DFT results

| compound | symmetry | case | experiment | method | remark | result |
|---|---|---|---|---|---|---|
| Nb/diamond(001) | - | - | - | r²SCAN with HSE06 band edges | this method failed its lab check | electron barrier 3.95 eV; hole barrier 1.35 eV |
| Ti6MoRu5 | Immm | - | - | DFT-r2SCAN | - | calculated band gap 0.00 eV |
| TiW(100) [bcc (100)]/rhombohedral CuAlO2(01-12) | - | - | - | r²SCAN+rVV10 | this method failed a lab check: work of separation | work of separation 2.04 J/m² |
| Ca2NpVO6 | P21/c | - | - | DFT-r2SCAN | - | site moments (Np) 1.98 μB; site moments (V) 1.38 μB |
| Ni3Pd7(11-2) | C2/m, monoclinic | terminated by Ni3Pd7 over Ni3Pd7 | - | DFT-r2SCAN | - | work function 4.84 eV |
| Y2GeBr2 | R-3m, rhombohedral | - | - | rVV10 | - | lowest optical phonon at the zone centre (negative if imaginary) 74.27 cm⁻¹ |
| C8H34Al2N6O16P4 | P-1, triclinic | - | - | r²SCAN+rVV10 | - | elastic constant (C44) 18.3 GPa; elastic constant (C55) 14.8 GPa; elastic constant (C66) 13.0 GPa; elastic constant (C14) 4.9 GPa; elastic constant (C15) -3.0 GPa; elastic constant (C16) 3.0 GPa |
| K2LiAsS4 | Fddd | - | - | r²SCAN+rVV10 | - | mean Bader basin volume (K) 23.4 Å³; mean Bader basin volume (Li) 3.3 Å³; mean Bader basin volume (As) 14.2 Å³; mean Bader basin volume (S) 36.1 Å³ |
| Ti2CN4 | P-3m1, trigonal | - | - | DFT-PBEsol | - | static permittivity 29.9 |
| BaCoP | P4/nmm | - | - | r²SCAN+rVV10 | - | mean Bader charge (Ba) 0.91 e; mean Bader charge (Co) 0.11 e; mean Bader charge (P) -1.02 e |
| LaVN3 | P1, triclinic | - | - | DFT-r2SCAN | - | volume 12.9 Å³/atom |
| SrZn2Sn2(100) | P21/m, monoclinic | 18.7 Å film | - | DFT-HSE06 | doubtful: it includes the strain energy of another functional's geometry | surface energy 0.59 J/m2 |
| Ge2SiAs3 | C2/m | Si vacancy | - | r²SCAN+rVV10 with HSE06 band edges | further charges may be stable | transition level above valence band (0/-1) 0.56 eV; transition level below conduction band (0/-1) 0.54 eV; transition level above valence band (-1/-2) 0.84 eV; transition level below conduction band (-1/-2) 0.26 eV |
| Pb2HfO6 | Pbcn, orthorhombic | neutral vacant O site (Va_{O}), O-rich | - | DFT-r2SCAN | - | defect formation energy 1.82 eV |
| Ag8Sn3 | C2/m, monoclinic | - | - | DFT-r2SCAN | - | unscreened plasma energy of free electrons 6.04 eV; least unscreened plasma energy over polarisations 4.88 eV; lowest plasmon 9.08 eV; plasmonic quality −ε1/ε2 at 633 nm 0.92; sunlight absorbed by an opaque piece 24 %; daylight through a 10 nm film 25 % |
| CdGaSbTe | R3m, rhombohedral | - | - | r²SCAN+rVV10 | - | elastic constant (C11) 80.3 GPa; elastic constant (C12) 30.5 GPa; elastic constant (C13) 28.7 GPa; elastic constant (C33) 96.4 GPa; elastic constant (C44) 19.2 GPa; elastic constant (C14) -6.7 GPa |
| Y2HfSe5 | Pnma | - | - | r²SCAN shifted to the HSE06 gap | - | calculated onset above band gap 0.42 eV; onset of direct absorption at 10 per μm 2.76 eV; direct absorption at 589 nm 1.3 per μm; efficiency of an ideal solar cell 0.5 μm thick by direct absorption 18.7 % |
| Ba2VO4 | P21/c, monoclinic | - | - | r²SCAN+U | - | hole mass (along b) 13 m_e; hole mass (along a) 13 m_e |
| Ni4Ag5 | I4/mmm | - | - | DFT-r2SCAN | - | calculated band gap 0.00 eV |
| MoWSiGe3 | Amm2 | 1 + 1 superlattice | - | DFT-r2SCAN | - | mean distance from Mo to its 10 nearest neighbours 2.683 Å |
| Hf3Al | P63/mmc | - | - | DFT-r2SCAN | - | states at Fermi level with spin-orbit coupling 0.49 per eV per atom; cohesive energy with spin-orbit coupling 5.66 eV/atom |
| CsPbBr2Cl | Cmcm | - | - | r²SCAN+rVV10 | - | field gradient Vzz (Br) -12.0 ×10²¹ V/m²; field gradient's asymmetry (Br) 0.27; quadrupole coupling size (Br) 89.7 MHz; highest NQR line (Br) 45.4 MHz; field gradient Vzz (Cl) 8.15 ×10²¹ V/m²; field gradient's asymmetry (Cl) 0.41 |
| AgCd2GaS4(100) covered by TbNiSb(110) | - | - | - | r²SCAN+rVV10 with HSE06 band edges | 4f levels left out | valence offset (film less substrate) 1.58 eV; conduction offset (film less substrate) -0.20 eV |
| GaSi2P | R3m, rhombohedral | - | - | a model fitted to full electron-phonon transport (PBEsol, on bands fitted to HSE06's, with spin-orbit coupling) | not converged | best power factor with holes, as a mean over directions, by a model fitted to full matrix elements 30 μW/(cm K²) |
| Ta2W3Al2 | R-3m | - | - | DFT-r2SCAN | - | bulk modulus 215 GPa |
| cinnabar-type HgTe(11-20) | - | terminated by Hg (out of 3 Hg) over 2 Te and 3 Hg, from the bulk band edges | HgTe (F-43m): surface ionisation energy = 5.5 eV (photoelectric threshold) | DFT-HSE06 | - | surface ionization energy 5.08 eV |
| PuCoSn | P-62m, hexagonal | - | - | DFT-r2SCAN | - | states at the Fermi level per eV per atom of its element (Pu 6d) 0.32; states at the Fermi level per eV per atom of its element (Pu 5f) 1.92; states at the Fermi level per eV per atom of its element (Co 3d) 0.92; states at the Fermi level per eV per atom of its element (Sn 5s) 0.013; states at the Fermi level per eV per atom of its element (Sn 5p) 0.28 |
| Mg6Sn5Bi | Immm, orthorhombic | - | - | DFT-r2SCAN | - | colour CIELAB (L*) 86; colour CIELAB (a*) 0.00; colour CIELAB (b*) -1; colour CIELAB (C*) 1 |
| YSc2Pd2 | P4/mbm | - | - | DFT-r2SCAN | - | mean Bader basin volume (Y) 20.8 Å³; mean Bader basin volume (Sc) 12.7 Å³; mean Bader basin volume (Pd) 29.8 Å³ |
| Ta3InB2 | P63/mmc, hexagonal | - | - | DFT-r2SCAN | - | energy of formation -0.55 eV/atom |
| Ba5P8 | C2/m, monoclinic | - | - | DFT-HSE06 | - | calculated least direct gap 1.68 eV; calculated band gap with spin-orbit coupling 1.46 eV |
| La2Pd3Sn4Ge | P-4m2, tetragonal | - | - | DFT-r2SCAN | - | resistivity times mean free path along worst axis 27.6 ×10⁻¹⁶ Ω m² |